Calculations on RbFeF4 (rubidium iron tetrafluoride) (Pmmn) with r2SCAN yield a total magnetic moment per formula unit of 0.00 μB.
Calculations on Nb5Ge3C (P6_3/mcm) with r2SCAN yield a total magnetic moment per formula unit of 0.00 μB.
With r2SCAN, we obtain for NaTlCdF6 (Imm2) a total magnetic moment per formula unit of 0.00 μB.
Calculations on K2Ni2Sn(CN)4 (Fmm2) with r2SCAN yield a total magnetic moment per formula unit of 0.00 μB.
Calculations on CoInZrS3 (Cmcm) with r2SCAN yield a total magnetic moment per formula unit of 0.00 μB.
With r2SCAN+rVV10, we obtain for LiBiSb2 (P4/mmm) a total magnetic moment per formula unit of 0.00 μB.
With r2SCAN+rVV10, we obtain for Pt5HgSe (P4/mmm) a total magnetic moment per formula unit of 0.00 μB.
Calculations on La24ThTi11O60 (Pm) with r2SCAN yield a total magnetic moment per formula unit of 0.00 μB.
Calculations on SiPOF5 (P21/m) with r2SCAN+rVV10 yield a total magnetic moment per formula unit of 0.00 μB.
With PBE, we obtain for Ge5B2O7Te6 (P1) a total magnetic moment per formula unit of 0.00 μB.
With r2SCAN, we obtain for Ba2Pd (P-3m1) a total magnetic moment per formula unit of 0.00 μB.
With r2SCAN+rVV10, we obtain for CsTaNF3 (P-62m) a total magnetic moment per formula unit of 0.00 μB.
Calculations on rocksalt scandium(III) nitride with r2SCAN yield a total magnetic moment per formula unit of 0.00 μB.
Calculations on Sc10Al4O3 (I4/mmm) with r2SCAN yield a total magnetic moment per formula unit of 0.00 μB.
Calculations on MnAlPb (I4mm) with HSE06 (remark: doubtful: it relaxed to a cell whose proportions differ from the given one's by over 8%; another spin order may be lower) yield a total magnetic moment per formula unit of 4.14 μB.
Calculations on Ta6RhS2 (I4/mmm) with rev-vdW-DF2 yield a total magnetic moment per formula unit of 0.00 μB.
With r2SCAN+rVV10, we obtain for Na3AlTe3 (Cmce) a total magnetic moment per formula unit of 0.00 μB.
With r2SCAN+rVV10, we obtain for LaBSe3 (P21/c) a total magnetic moment per formula unit of 0.00 μB.
Calculations on Co6Pd (C2/m) with PBEsol (remark: another spin order may be lower) yield a total magnetic moment per formula unit of 10.51 μB.
Calculations on SrSnAs2 (I-42d) with r2SCAN+rVV10 yield a total magnetic moment per formula unit of 0.00 μB.
Calculations on Ru2Si3 (diruthenium trisilicide) (I4/mmm) with PBEsol (remark: another spin order may be lower) yield a total magnetic moment per formula unit of 0.62 μB.
Calculations on CaMo4Au2 (R3m) with r2SCAN yield a total magnetic moment per formula unit of 0.00 μB.
Calculations on CrFe4Pt (F-43m) with HSE06 yield a total magnetic moment per formula unit of 16.30 μB.
With WC, we obtain for ZrRhPdCo (Pmmm) (remark: another spin order may be lower) a total magnetic moment per formula unit of 1.52 μB.